Computed values

At the DFT-r2SCAN level, full-Heusler ScAu2Al shows a vibrational entropy at 50 K of 42.4 J/(mol K), a vibrational entropy at 100 K of 83.2 J/(mol K), a vibrational entropy at 200 K of 140.0 J/(mol K), a vibrational entropy at 298 K of 177.2 J/(mol K), a vibrational entropy at 600 K of 245.6 J/(mol K) and a vibrational entropy at 1000 K of 296.0 J/(mol K). According to r2SCAN+U, CrHfTaO6 (P42nm) has a heat capacity at 50 K and constant volume of 22.5 J/(mol K), a heat capacity at 100 K and constant volume of 62.1 J/(mol K), a heat capacity at 200 K and constant volume of 129.6 J/(mol K), a heat capacity at 298 K and constant volume of 167.4 J/(mol K), a heat capacity at 600 K and constant volume of 206.1 J/(mol K) and a heat capacity at 1000 K and constant volume of 217.8 J/(mol K). At the DFT-r2SCAN level, Nb12RhAu3 (Pmmm) shows a convex hull distance ΔE_hull of 4 meV per atom, an atomization energy per atom of 5.98 eV atom⁻¹, a N(E_F) of 1.32 per eV per atom, an unrenormalised electronic heat capacity coefficient of 49.6 mJ/(mol K²), a calculated density of 10.68 g/cm3 and a formation energy per atom including spin-orbit coupling of -0.201 eV atom⁻¹. At the r2SCAN, quasi-harmonic to first order, at constant pressure, with the electrons' part, if any level, Y6IrO12 (R-3) shows a constant-pressure heat capacity C_p at 300 K computed with the r2SCAN functional of 380 J/(mol K). At the DFT-r2SCAN level, TiPdAl (P63/mmc) shows a convex hull distance ΔE_hull of 0.0 meV per atom, an atomization energy per atom of 4.82 eV atom⁻¹, a N(E_F) of 0.63 per eV per atom, an unrenormalised electronic heat capacity coefficient of 4.44 mJ/(mol K²) and a calculated density of 6.54 g/cm3. At the DFT-r2SCAN level, Hf2Ta4Ga3C3 (C2/c) shows a convex hull distance ΔE_hull of 0.0 meV per atom, an atomization energy per atom of 7.03 eV atom⁻¹, a N(E_F) of 0.26 per eV per atom, an unrenormalised electronic heat capacity coefficient of 7.3 mJ/(mol K²), a calculated density of 12.47 g/cm3 and a formation energy per atom including spin-orbit coupling of -0.708 eV atom⁻¹. At the r2SCAN+rVV10 level, BaCa2P2 (P-3m1) shows a vibrational entropy at 50 K of 18.5 J/(mol K), a vibrational entropy at 100 K of 57.5 J/(mol K), a vibrational entropy at 200 K of 123.0 J/(mol K), a vibrational entropy at 298 K of 168.5 J/(mol K), a vibrational entropy at 600 K of 252.5 J/(mol K) and a vibrational entropy at 1000 K of 315.5 J/(mol K). At the DFT-r2SCAN level, Y3Ir2Cu2Si4 (Immm) shows a convex hull distance ΔE_hull of 0.0 meV per atom, an atomization energy per atom of 5.76 eV atom⁻¹, a N(E_F) of 0.48 per eV per atom, an unrenormalised electronic heat capacity coefficient of 12.3 mJ/(mol K²), a calculated density of 7.64 g/cm3 and a formation energy per atom including spin-orbit coupling of -0.929 eV atom⁻¹.